When CeO$_4$Tm$_2$ [C2/m] is calculated with r²SCAN+U, the conventional cell volume is 417.2 Å³ and the number of formula units Z is 4.
When MgCd5S3Se3 [Pm] is calculated with PBEsol, the unit cell volume is 313.0 Å³ and the number of atoms in the cell is 12.
We ran r2SCAN on In$_3$Ni$_2$Sn$_3$Sr$_2$ [C2] and found that its conventional cell volume (20 atoms) is 488.2 Å³.
When BeCeSi [P6$_3$/mmc] is calculated with PBE, the unit cell volume is 110.6 Å³ and the number of formula units Z is 2.